Calculations on a 2D sheet of VOCl with BLYP yield a magnetic moment per atom of 0.7 μ_B/atom. Calculations on Li2CuSn (F-43m) with r2SCAN meta-GGA yield a magnetic moment per atom of 0.0 μ_B/atom. With r2SCAN meta-GGA, we obtain for ScZr (P-6m2) a magnetic moment per atom of 0.1 μ_B/atom. Calculations on EuNi4B (P6/mmm) with r2SCAN meta-GGA yield a magnetic moment per atom of 1.1 μ_B/atom.